DFT results

We ran r2SCAN+D4 on ZnAl₂Sb₂I₂ [P4̄m2, #115] and found that its cell volume V (7 atoms) is 230.6 Å³ and its volume per atom is 32.94 Å³.
We ran rev-vdW-DF2 on InB₅As₆ [Amm2, #38] and found that its cell volume V is 476.2 Å³, its number of atoms in the cell is 24 and its volume per atom is 19.84 Å³.
When MnCo₃Si₄ [R3, #146] is calculated with r2SCAN meta-GGA, the cell volume V (hexagonal axes) is 258.7 Å³ and the number of formula units Z is 3.
When Ga₂Al₃P₂As₃ [R3m, #160] is calculated with PET-MAD-S 1.6 (machine-learned potential), the cell volume V (hexagonal axes, 30 atoms) is 655.6 Å³.
We ran HSE06 hybrid DFT on AgAuF4 [P4/mcc] and found that its cell volume V is 200.8 Å³ and its number of formula units Z is 2.
We ran DFT (PBEsol) on AuAs₃O₈ [C2/m, #12] (remark: doubtful: two programs disagree under PBEsol) and found that its cell volume V is 349.4 Å³ and its number of formula units Z is 2.
We ran r2SCAN meta-GGA on Ta₆CrGa [Pm3̄, #200] and found that its cell volume V (8 atoms) is 136.5 Å³.
When Lu3Y [P63/mmc] is calculated with r2SCAN meta-GGA, the cell volume V (8 atoms) is 243.3 Å³ and the volume per atom is 30.41 Å³.
We ran r2SCAN+rVV10 on LuTeI [Pmmn] and found that its cell volume V is 217.2 Å³ and its number of formula units Z is 2.
When Ga2Al5As5Sb2 [R3m] is calculated with GFN1-xTB (tight binding), the cell volume V (hexagonal axes) is 991.4 Å³ and the number of atoms in the cell is 42.
We ran r2SCAN meta-GGA on Y3InRh4O12 [R3] and found that its cell volume V (hexagonal axes, Z = 3) is 709.2 Å³.
We ran DFT (PBEsol) on dipotassium disulfide (KS) [P6̄2m, #189] and found that its cell volume V is 354.8 Å³ and its number of atoms in the cell is 12.